Computed values

compound & space group & functional & result \\
\hline
C₁₁H₁₁N₃O₂ & P1̄ & r2SCAN+rVV10 & C 2p orbital occupancy per atom 2.8; centroid of the occupied C 2p PDOS (E_VBM = 0) -5.78 eV; H 1s orbital occupancy per atom 0.7; centroid of the occupied H 1s PDOS (E_VBM = 0) -6.41 eV; O 2p orbital occupancy per atom 4.4; centroid of the occupied O 2p PDOS (E_VBM = 0) -4.35 eV \\
NaGa(SeO₃)₂ & Pnma & r²SCAN & Ga 4s orbital occupancy per atom 0.5; centroid of the occupied Ga 4s PDOS (E_VBM = 0) -6.91 eV; Ga 4p orbital occupancy per atom 0.8; centroid of the occupied Ga 4p PDOS (E_VBM = 0) -4.82 eV; Se 4p orbital occupancy per atom 2.1; centroid of the occupied Se 4p PDOS (E_VBM = 0) -4.87 eV \\
LaMg₂Au₂Sn₂ & R3̄m & r²SCAN & Sn 5s orbital occupancy per atom 1.5; mean energy of the filled tin 5s states measured from the Fermi level -7.66 eV; Sn 5p orbital occupancy per atom 3.4; mean energy of the filled tin 5p states measured from the Fermi level -2.69 eV \\
C₁₈H₂₀N₂NiO₄ & P1̄ & r2SCAN+rVV10 & N 2p orbital occupancy per atom 3.3; centroid of the occupied N 2p PDOS (E_VBM = 0) -6.60 eV; H 1s orbital occupancy per atom 0.6; centroid of the occupied H 1s PDOS (E_VBM = 0) -6.10 eV; Ni 3d orbital occupancy per atom 8.5; centroid of the occupied Ni 3d PDOS (E_VBM = 0) -1.54 eV \\
SrLa2Ag2Al7 & R-3m & r²SCAN & Al 3p orbital occupancy per atom 2.3; mean energy of the filled aluminum 3p states measured from the Fermi level -2.79 eV \\
CoNiPd₂ & P4/mmm & r²SCAN & Co 3d orbital occupancy per atom 7.6; mean energy of the filled cobalt 3d states measured from the Fermi level -2.92 eV; Ni 3d orbital occupancy per atom 8.8; mean energy of the filled nickel 3d states measured from the Fermi level -1.80 eV; Pd 4d orbital occupancy per atom 9.3; mean energy of the filled palladium 4d states measured from the Fermi level -3.33 eV \\
Y₂Pt₈Sb & Amm2 & r²SCAN & Sb 5p orbital occupancy per atom 3.3; mean energy of the filled antimony 5p states measured from the Fermi level -4.60 eV \\
Co₄InO₈ & Cm & r2SCAN+U & O 2p orbital occupancy per atom 4.9; centroid of the occupied O 2p PDOS (E_VBM = 0) -3.41 eV \\
Au₇GaSn₂Sb₂ & I4/mmm & r²SCAN & Au 5d orbital occupancy per atom 9.6; mean energy of the filled gold 5d states measured from the Fermi level -4.92 eV; Ga 4s orbital occupancy per atom 1.5; mean energy of the filled gallium 4s states measured from the Fermi level -6.22 eV; Ga 4p orbital occupancy per atom 2.4; mean energy of the filled gallium 4p states measured from the Fermi level -4.27 eV \\
SrYNiSe₃ & C2/m & r²SCAN & Y 4d orbital occupancy per atom 2.0; Ni 3d orbital occupancy per atom 8.8; mean energy of the filled nickel 3d states measured from the Fermi level -1.90 eV; Se 4p orbital occupancy per atom 4.9; mean energy of the filled selenium 4p states measured from the Fermi level -3.56 eV \\
La7Ru2Ge2 & Imm2 & r²SCAN & La 5d orbital occupancy per atom 2.1; mean energy of the filled lanthanum 5d states measured from the Fermi level -1.82 eV; La 4f orbital occupancy per atom 0.2; mean energy of the filled lanthanum 4f states measured from the Fermi level -1.53 eV; Ru 4d orbital occupancy per atom 7.4; mean energy of the filled ruthenium 4d states measured from the Fermi level -2.04 eV \\
CaPdAl₅ & P4/mmm & r²SCAN & Pd 4d orbital occupancy per atom 9.3; mean energy of the filled palladium 4d states measured from the Fermi level -4.75 eV; Al 3p orbital occupancy per atom 2.2; mean energy of the filled aluminum 3p states measured from the Fermi level -3.24 eV \\